| Crystal | Theory | Remark | Result |
|---|---|---|---|
| film of RuP$_2$(010) (Pnnm) on Ba$_3$P$_2$O$_8$(01$\bar{1}$5) (R$\bar{3}$m) | r²SCAN+rVV10 | - | work of separation 0.78 J/m²; shortest interatomic distance across the interface 1.73 Å; interface dipole 2.41 eV |
| film of Cu(110) (Fm$\bar{3}$m) on BaTiO$_3$(11$\bar{2}$0) (R3m) | r²SCAN+rVV10 | this method failed a lab check: work of separation | work of separation 1.03 J/m² |
| film of ZnTe(110) (F$\bar{4}$3m) on AlGaAs$_2$(001) (P$\bar{4}$m2) [zincblende (100)] | r²SCAN+rVV10 | - | work of separation 0.27 J/m²; shortest interatomic distance across the interface 2.45 Å; interface dipole -0.01 eV |
| film of Sn(110) (I4$_1$/amd) on TiAlN$_2$(001) (P4/mmm) [rock salt (100)], lattice match 2 | r²SCAN+rVV10 | - | work of separation 1.45 J/m²; shortest interatomic distance across the interface 2.88 Å; Φ(Sn) − Φ(TiAlN$_2$) 2.86 eV |
| P63mc CdS(0001)A on Fm-3m Na2Se(111) | r²SCAN+rVV10 | - | work of separation 0.70 J/m²; shortest interatomic distance across the interface 2.75 Å; interface dipole 1.82 eV |
| Mo(110) on a Hf-terminated orthorhombic perovskite-structured SrHfO$_3$(010) substrate | r²SCAN+rVV10 | this method failed a lab check: a work of adhesion's change between two substrates | work of separation 1.71 J/m²; metal–substrate work of adhesion W$_a$ (not exceeding 2σ_metal) 1.71 J/m²; contact angle 120 ° |
| film of CuInSe$_2$(110) (I$\bar{4}$2d) on KErTe$_2$(10$\bar{1}$1) (R$\bar{3}$m) | r²SCAN+rVV10 | - | work of separation 0.39 J/m²; shortest interatomic distance across the interface 2.57 Å; interface dipole 1.16 eV |
| film of HfZrO$_4$(110) (P$\bar{1}$) [baddeleyite (110)] on Ca$_4$As$_2$O(101) (I4/mmm) | r²SCAN+rVV10 | - | work of separation 1.72 J/m²; shortest interatomic distance across the interface 1.98 Å; interface dipole 1.07 eV |
| film of La$_2$O$_3$(0001) (P$\bar{3}$m1) on HfSiO$_4$(100) (I4$_1$/amd) | r²SCAN+rVV10 | - | work of separation 1.93 J/m²; shortest interatomic distance across the interface 2.00 Å; interface dipole -1.54 eV |
| film of KTaO$_3$(110) (Pm$\bar{3}$m) on KHoS$_2$(10$\bar{1}$4) (R$\bar{3}$m) | r²SCAN+rVV10 | - | work of separation 0.815 J/m²; shortest interatomic distance across the interface 2.26 Å; interface dipole -0.769 eV |
| P42/mnm MoO2(101) on Aem2 Ta3S2(010) | r²SCAN+rVV10 | - | work of separation 0.61 J/m²; shortest interatomic distance across the interface 2.54 Å |
| film of Rb$_2$Se(111) (Fm$\bar{3}$m) on FeSe$_2$(001) (Pnnm) | r²SCAN+rVV10 | - | work of separation 0.37 J/m²; shortest interatomic distance across the interface 2.54 Å; interface dipole -2.71 eV |
| film of RuSi(100) (P2$_1$3) on Ca$_4$P$_2$O(001) (I4/mmm) | r²SCAN+rVV10 | - | work of separation 2.57 J/m²; shortest interatomic distance across the interface 2.37 Å; interface dipole 1.70 eV |
| film of CaO(100) (Fm$\bar{3}$m) on Zn$_3$Mo$_2$O$_9$(10$\bar{2}$) (P2$_1$/m), lattice match 2 | r²SCAN+rVV10 | - | work of separation 0.859 J/m²; shortest interatomic distance across the interface 1.97 Å; interface dipole -1.72 eV |
| Fm-3m GdSb(100) on Fm-3m HfN(100) | r²SCAN+rVV10 | - | work of separation 1.57 J/m²; shortest interatomic distance across the interface 2.67 Å; Φ(GdSb) − Φ(HfN) 1.93 eV |
| Mo(110) on Co-ended CoSi(111) (FeSi structure) | r²SCAN+rVV10 | - | work of separation 4.48 J/m²; metal–substrate work of adhesion W$_a$ (not exceeding 2σ_metal) 4.48 J/m²; contact angle 71 °; metal–substrate distance 1.72 Å |
| Ir(111) on an antifluorite-structured Na$_2$O(111) substrate | r²SCAN+rVV10 | this method failed a lab check: a work of adhesion's change between two substrates | work of separation 0.76 J/m²; metal–substrate work of adhesion W$_a$ (not exceeding 2σ_metal) 0.76 J/m²; contact angle 138 ° |
| film of Cu(110) (Fm$\bar{3}$m) on Cu$_2$ZnSiS$_4$(010) (Pmn2$_1$) | r²SCAN+rVV10 | this method failed a lab check: work of separation | work of separation 1.33 J/m² |
| film of Mo(110) (Im$\bar{3}$m) on Sr$_3$SnO(110) (Pm$\bar{3}$m) | r²SCAN+rVV10 | - | work of separation 1.33 J/m²; shortest interatomic distance across the interface 2.83 Å; Φ(Mo) − Φ(Sr$_3$SnO) 2.89 eV |
| film of Co(111) (Fm$\bar{3}$m) on LaTe(100) (Fm$\bar{3}$m) | r²SCAN+rVV10 | - | work of separation 2.05 J/m²; shortest interatomic distance across the interface 2.57 Å; Φ(Co) − Φ(LaTe) 2.19 eV |
| film of YF$_3$(101) (Pnma) on BaTe$_3$(100) (P$\bar{4}$2$_1$m) | r²SCAN+rVV10 | - | work of separation 0.50 J/m²; shortest interatomic distance across the interface 2.59 Å; interface dipole -1.27 eV |
| film of HfMo$_2$(100) (Fd$\bar{3}$m) on TiSi(110) (Pnma) | r²SCAN+rVV10 | - | work of separation 4.49 J/m²; shortest interatomic distance across the interface 2.37 Å; Φ(HfMo$_2$) − Φ(TiSi) -0.550 eV |
| Fd-3m MgCu2(110) on P21/c SrBiO3(010) | r²SCAN+rVV10 | this method failed a lab check: work of separation | work of separation 2.84 J/m² |
| film of Ni$_2$Ge(001) (Pnma) on Ca$_4$P$_2$O(110) (I4/mmm) | r²SCAN+rVV10 | this method failed a lab check: work of separation | work of separation 1.75 J/m² |